We ran r2SCAN meta-GGA on Cr<sub>4</sub>MgCu<sub>2</sub>S<sub>8</sub> in R-3m and found that its Curie temperature is 52 K, its mean field temperature is 130 K and its Curie Weiss temperature is 121 K.